Calculated properties

Calculations on the Ta-Ni compound TaNi5 (space group Cmmm) with r2SCAN, from the optical spectrum yield a free-carrier plasma energy of 3.55 eV.